Computed values

FeRuRh$_6$ (P4/mmm) by DFT-r2SCAN → elastic modulus c$_{11}$ 425 GPa, elastic modulus c$_{12}$ 196 GPa, elastic modulus c$_{13}$ 188 GPa, elastic modulus c$_{33}$ 415 GPa, elastic modulus c$_{44}$ 188 GPa, elastic modulus c$_{66}$ 193 GPa
V$_4$RuIr$_5$ (P4/mmm) by DFT-r2SCAN → volume-normalised absorption cross-section of a small spherical particle in water over 400–700 nm 7.9 μm²/μm³, volume-normalised absorption cross-section of a small spherical particle in water over 700–1350 nm 3.5 μm²/μm³
NbN (Pm-3m) by DFT-r2SCAN → crystal density 6.97 g/cc, energy relative to competing phases 604 meV per atom, atomization energy per atom 6.34 eV/atom, D(E$_F$) 0.85 per eV per atom [experiment: NbN (NaCl type, Fm-3m): density = 8.4 g/cm³; NbN (phase not stated): cohesive energy = 7.51 eV per atom]
PdInSn3 (C2/m) by DFT-r2SCAN → Pd 4d electron count per atom (filled states) 9.3, normalized first moment of the occupied Pd 4d projected density of states about E$_F$ -3.93 eV, In 5s electron count per atom (filled states) 1.3, normalized first moment of the occupied In 5s projected density of states about E$_F$ -5.28 eV, In 5p electron count per atom (filled states) 1.8, normalized first moment of the occupied In 5p projected density of states about E$_F$ -3.97 eV